Computed values

* tetragonal RhMo (P4/mmm): r²SCAN DOS near E_F (about ±0.2 eV) 0.489 states/eV per atom, avg. Fermi velocity v_F 7.598 10⁵ m/s
* hexagonal Sn (P6/mmm): r²SCAN principal EFG component V_zz at the Sn site -8.26 ×10²¹ V/m², Sn-site field-gradient asymmetry parameter 0.00
* monoclinic CdPbBr2I2 (C2/m), free-standing 2D crystal, layer count 3: LDA surface ionization potential 6.6 eV
* LuCu2O4 (C2/c), (11-1) surface, ending in O over O and 3 Cu, from the bulk band edges: r²SCAN surface ionization potential 6.8 eV
* triclinic Ga3Au2Mg4 (P-1): r²SCAN ε_1 at 633 nm -16, imaginary part of the dielectric function at 633 nm 25
* tetragonal Ga3RhCa (I4mm): BEEF-vdW cell volume per atom 20 Å3/atom
* orthorhombic Ga6Co5V (Immm): r²SCAN net magnetic moment μ 0.4 μ_B/atom
* monoclinic CuGeSbO5 (C2/c): r²SCAN 11 component of the elastic stiffness tensor in Voigt notation 190 GPa, 12 component of the elastic stiffness tensor in Voigt notation 107 GPa, 13 component of the elastic stiffness tensor in Voigt notation 85.5 GPa, 22 component of the elastic stiffness tensor in Voigt notation 211 GPa, 23 component of the elastic stiffness tensor in Voigt notation 79.0 GPa, 33 component of the elastic stiffness tensor in Voigt notation 228 GPa